carborundum in P6_3/mmc
functional: non-SCC DFTB (tight binding)
cell volume V: 46.02 Å³
number of formula units Z: 2
volume per atom: 11.51 Å³